Computed values

VSb2 on In2AsP(001) by r²SCAN -> interface energy 0.64 J/m²
amorphous Ge17Se53Si30 by r2SCAN with HSE06's shift (remark: a learned potential made the glass; this method failed a lab check: Tauc gap, between like materials) -> calculated Tauc gap 1.609 eV
TcBa2F8 in C2/m by r²SCAN -> net moment 0.27 μB per atom
MgTe in R3m, p-type conduction by r2SCAN with spin–orbit coupling -> Seebeck coefficient at 300 K (doping 1e+18 per cm³) 556 μV/K, Seebeck coefficient at 300 K (doping 1e+19 per cm³) 358 μV/K, Seebeck coefficient at 300 K (doping 1e+20 per cm³) 172 μV/K, Seebeck coefficient at 300 K (doping 1e+21 per cm³) 46 μV/K
Ti2K2O5 in C2/m by r²SCAN (remark: has imaginary modes) -> most imaginary phonon frequency -30 cm-1, highest phonon frequency 936 cm-1, highest longitudinal phonon frequency at gamma 936 cm-1
Ga2NiCoY in I-4m2 by r²SCAN -> plasma frequency 3.91 eV, rms Fermi velocity 4.19 ×10⁵ m/s, resistivity times mean free path 14.1 ×10⁻¹⁶ Ω m², lowest plasma frequency 3.79 eV, highest plasma frequency 4.14 eV, resistivity times mean free path along best axis 13.2 ×10⁻¹⁶ Ω m²
Ta2Ga2Cu3CaO12 in Pn-3 by r²SCAN -> bulk over shear modulus 1.99, longitudinal sound speed 7.06 km/s, transverse sound speed 3.88 km/s, mean sound speed 4.32 km/s, Debye temperature 590 K, minimum lattice thermal conductivity 1.7 W/(m K)
TiSi on ZnTe(110) by r2SCAN with HSE06 band edges (remark: this method failed a lab check: a barrier's change between two contacts on one III–V crystal; this method failed a lab check: a barrier's change between two nitrides or other such compounds on Si or Ge) -> electron barrier 1.02 eV, hole barrier 0.93 eV
Sc6RhIn5 in Cmmm by r²SCAN -> interband ε2 (0.5 eV) 59, interband ε2 (0.75 eV) 43, interband ε2 (1 eV) 36, interband ε2 (1.25 eV) 35, interband ε2 (1.5 eV) 25, interband ε2 (2 eV) 18
AlRu2Y2 in C2/c by r²SCAN -> field gradient Vzz (Y) 7.08 ×10²¹ V/m², field gradient's asymmetry (Y) 0.91, field gradient Vzz (Ru) -8.35 ×10²¹ V/m², field gradient's asymmetry (Ru) 0.38, quadrupole coupling size (Ru) 92.9 MHz, highest NQR line (Ru) 27.1 MHz
BeCo2S4 in Fd-3m by r²SCAN -> density 4.19 g/cm³, energy above competing phases 38 meV/atom, cohesive energy 4.26 eV/atom
Y10Ga3Te3 in P-62m by r²SCAN -> electrons per atom (filled shells, Y 4d) 2.1, band centre from the Fermi level (filled shells, Y 4d) -1.84 eV, electrons per atom (filled shells, Ga 4s) 1.2, band centre from the Fermi level (filled shells, Ga 4s) -6.10 eV, electrons per atom (filled shells, Ga 4p) 2.6, band centre from the Fermi level (filled shells, Ga 4p) -1.43 eV
FePO4 in I4_1md by r2SCAN+U -> calculated least direct gap 2.33 eV
β-MgCl2 by r2SCAN+rVV10 and r2SCAN -> electron Frohlich coupling 1.74, electron polaron binding 81 meV, electron polaron mass 0.53 m_e, hole Frohlich coupling 4.58, hole polaron binding 223 meV, mean longitudinal polar phonon 45 meV
MoNbSe4 in P-6m2 by r2SCAN+rVV10 -> energy of formation -0.86 eV per atom
SnSr3S4 in I4/mmm by HSE -> calculated band gap 1.41 eV